{"compound": "orthorhombic ZrPt₂", "space_group": "Immm, No. 71", "method": "HSE06", "remark": "without LO-TO splitting", "highest zone-center phonon [cm⁻¹]": 165}